Ir2CuTa (space group Fm-3m) / MS0 / cell volume 226.8 Å³ / number of atoms in the cell 16